Computed values

compound	symmetry	case	functional	remark	defect formation energy E^f for a mid-gap Fermi level [eV]
KBi2CuS4	Cmc21, no. 36	vacancy on the sulfur sublattice, 4a site at x = 0, y = 0.43, z = 0.01, growth conditions giving the lowest defect formation energy	r2SCAN with HSE06 band edges	further charges may be stable	0.97
wolframite InNbO4	-	vacancy on the indium sublattice, Δμ at the growth limit of lowest defect ΔHf	r2SCAN with HSE06 band edges	further charges may be stable	3.18
CaIn2F8	C2/m, no. 12	calcium antisite on the indium site, Δμ at the growth limit of lowest defect ΔHf	r2SCAN with HSE06 band edges	further charges may be stable	0.53
cubic La2O3	Ia-3	Zr on La's site, site 8a at 0 0 0, in the growth that favours it most	r2SCAN with HSE06 band edges	-	-0.97
Y3Au3Sb4	I-43d, no. 220	vacancy on the gold sublattice, Δμ at the growth limit of lowest defect ΔHf	r2SCAN with HSE06 band edges	-	0.62
AgIr(SO4)2	C2/m, no. 12	strontium-on-silver substitution, Δμ at the growth limit of lowest defect ΔHf	r2SCAN with HSE06 band edges	further charges may be stable	1.61
InP	-	vacancy on the phosphorus sublattice, Δμ at the growth limit of lowest defect ΔHf	r2SCAN+rVV10 with HSE06 band edges	further charges may be stable	2.00
AuGaS2	Cc	Ga on S's site, site 4a at 0.17 0.38 0.18, in the growth that favours it most	r2SCAN with HSE06 band edges	further charges may be stable	3.74